Compound, Space group, Functional, Computed part of the energy gap Eg taken up by surface states [eV], Computed extent of occupied surface states into the band gap [eV], Computed extent of unoccupied surface states into the band gap [eV]
Ga2Ge2O7, P2_1/c, a search for surface states (r2SCAN), 0.13, 0.13, 0.00